DFT results

r²SCAN run on Mg3AgAu2 [P4/mmm, #123] finished: volume-normalised absorption cross-section of a small spherical particle in water over 400–700 nm = 7.9 μm²/μm³, volume-normalised absorption cross-section of a small spherical particle in water over 700–1350 nm = 2.4 μm²/μm³
r2SCAN+rVV10 run on Ag2AlSbSe4 [P1] finished: elastic constant C11 = 37.6 GPa, elastic constant C12 = 40.1 GPa, elastic constant C13 = 35.0 GPa, elastic constant C22 = 65.7 GPa, elastic constant C23 = 42.0 GPa, elastic constant C33 = 65.7 GPa
r²SCAN run on CaAu2Si2 [P4/nmm, #129] finished: unscreened Drude ħω_p = 5.47 eV, minimum unscreened plasma energy over polarizations = 4.98 eV, lowest plasmon energy = 13.98 eV, plasmonic quality factor −ε_1/ε_2 at 633 nm = 0.57, α_s (opaque sample) = 38 %, fraction of daylight transmitted by a 10-nm-thick film = 39 %
r²SCAN run on Ti4CuAuN2 [P-6m2, #187] finished: Young's modulus = 190 GPa, Poisson coefficient = 0.32, calculated density = 7.75 g/cm3, bulk modulus B = 178 GPa
r2SCAN with spin–orbit coupling run on K2CuTaSe4 [Fddd, #70], CB electrons finished: absolute Seebeck coefficient S(T = 600 K) at doping level N = 1e+18 cm⁻³ = -726 uV/K, absolute Seebeck coefficient S(T = 600 K) at doping level N = 1e+19 cm⁻³ = -528 uV/K, absolute Seebeck coefficient S(T = 600 K) at doping level N = 1e+20 cm⁻³ = -330 uV/K, absolute Seebeck coefficient S(T = 600 K) at doping level N = 1e+21 cm⁻³ = -133 uV/K
r²SCAN run on CaAg2Ge2 [I4/mmm, #139] finished: shear modulus = 32.7 GPa, Young's modulus = 85.4 GPa, Poisson coefficient = 0.31, calculated density = 6.54 g/cm3, bulk modulus B = 73.6 GPa, universal anisotropy index A^U = 0.22
r2SCAN with HSE06's shift run on a-Si0.51Al0.49O0.685N0.713 (remark: a learned potential made the glass) finished: calculated Tauc-plot optical bandgap = 4.939 eV, optical constant n at 633 nm = 1.843
r2SCAN with HSE06 band edges run on Er3Si5–ZnSe(110) interface (remark: this method failed a lab check: a barrier's change between two contacts on one III–V crystal; this method failed a lab check: a barrier's change between two nitrides or other such compounds on Si or Ge; 4f levels left out) finished: n-type Schottky barrier = 0.96 eV, p-type Schottky barrier = 1.33 eV
r²SCAN run on ZrO2 [P42/nmc] finished: ratio of bulk to shear moduli (K/G) = 2.67, v_l = 6.84 km s⁻¹, transverse speed of sound = 3.42 km s⁻¹, mean acoustic wave velocity = 3.83 km s⁻¹, Debye temp. = 509 K, minimum lattice contribution to the thermal conductivity = 1.5 W m⁻¹ K⁻¹; vs experiment: ZrO2 (phase not stated): longitudinal speed of sound 7020 m/s, or 7.02 km/s (ceramic, sample density 5.70 g/cm3), transverse speed of sound 3660 m/s, or 3.66 km/s (ceramic, sample density 5.70 g/cm3)
r2SCAN+rVV10 run on nickel thiophosphate [C2/m, #12], at 600 K finished: median mean free path of heat-carrying phonons = 28 nm, median group velocity of heat-carrying phonons = 3.6 km s⁻¹, median relaxation time τ of the heat carriers = 7.6 ps
r2SCAN with spin–orbit coupling run on MgCdTeSe [I212121, #24], CB electrons finished: absolute Seebeck coefficient S(T = 600 K) at doping level N = 1e+18 cm⁻³ = -365 uV/K, absolute Seebeck coefficient S(T = 600 K) at doping level N = 1e+19 cm⁻³ = -180 uV/K, absolute Seebeck coefficient S(T = 600 K) at doping level N = 1e+20 cm⁻³ = -58 uV/K
HSE06 run on BaZnMo2O8 [P-3m1], (01-12) surface, ending in 2 O over O, from the bulk band edges finished: conduction band minimum below the vacuum level = 3.05 eV
revPBE run on half-Heusler hafnium nickel tin finished: C33 = 228 GPa, C44 = 71.0 GPa, C66 = 71.0 GPa
r²SCAN run on Ca3Si [Pnma, #62] finished: plasmonic quality factor −ε_1/ε_2 at 633 nm = 0.00, α_s (opaque sample) = 51 %, fraction of daylight transmitted by a 10-nm-thick film = 31 %, hyperbolic spectral bandwidth Δ(ħω) = 0.00 eV, ⟨ε_2^inter⟩ (800–2500 nm) = 17
r²SCAN run on Ba2Ag4Sn3Ge [P-4m2] finished: Sn 5p PDOS per atom integrated over occupied states = 3.3, centroid of the occupied Sn 5p PDOS (E_F = 0) = -2.13 eV, Ge 4s PDOS per atom integrated over occupied states = 1.8, centroid of the occupied Ge 4s PDOS (E_F = 0) = -7.95 eV, Ge 4p PDOS per atom integrated over occupied states = 3.1, centroid of the occupied Ge 4p PDOS (E_F = 0) = -2.34 eV
DD-r2SCANH run on Ca5Si2N6 [C2/m, #12] finished: calculated band gap E_g = 4.44 eV